Simulation summary

crystal  symmetry  case  theory  remark  result
Mg2PtCu  #225  wavelength: 532, thickness: 10  PBEsol, for the best-conducting or the mean polarisation  -  Epl of the lowest plasmon mode (best-conducting or average polarization) 14.28 eV
KTlC4  #164  -  r²SCAN, for the best-conducting or the mean polarisation  above a zero of ε1 at 1.37 eV that is too damped to count  Epl of the lowest plasmon mode (best-conducting or average polarization) 6.84 eV
MgSc3Hf4N8  #166  -  r²SCAN, for the best-conducting or the mean polarisation  -  Epl of the lowest plasmon mode (best-conducting or average polarization) 2.23 eV
MgHgCd  #107  wavelength: 300, thickness: 10  PBEsol, for the best-conducting or the mean polarisation  -  Epl of the lowest plasmon mode (best-conducting or average polarization) 8.02 eV
Ra3Au  #71  wavelength: 633, thickness: 10  r²SCAN, for the best-conducting or the mean polarisation  -  Epl of the lowest plasmon mode (best-conducting or average polarization) 4.04 eV
TiPd5  #65  -  r²SCAN, for the best-conducting or the mean polarisation  above a zero of ε1 at 0.88 eV that is too damped to count  Epl of the lowest plasmon mode (best-conducting or average polarization) 8.55 eV
LuMgPd  #189  -  r²SCAN, for the best-conducting or the mean polarisation  -  Epl of the lowest plasmon mode (best-conducting or average polarization) 12.34 eV
PdHg2  #225  wavelength: 633, thickness: 10  PBEsol, for the best-conducting or the mean polarisation  -  Epl of the lowest plasmon mode (best-conducting or average polarization) 8.46 eV
Mg7Pt2C  #139  -  r²SCAN, for the best-conducting or the mean polarisation  -  Epl of the lowest plasmon mode (best-conducting or average polarization) 8.81 eV
CaPd2In  #225  wavelength: 633, thickness: 10  PBE, for the best-conducting or the mean polarisation  -  Epl of the lowest plasmon mode (best-conducting or average polarization) 10.99 eV
CaInSe2  #129  wavelength: 633, thickness: 10  PBEsol, for the best-conducting or the mean polarisation  -  Epl of the lowest plasmon mode (best-conducting or average polarization) 1.59 eV; photon energy at which the imaginary part of the interband dielectric function reaches 1 (highest-conductivity polarization or polarization average) 1.73 eV
Li2ZnIn2  P4/m  wavelength: 300, thickness: 10  r²SCAN, for the best-conducting or the mean polarisation  -  Epl of the lowest plasmon mode (best-conducting or average polarization) 11.70 eV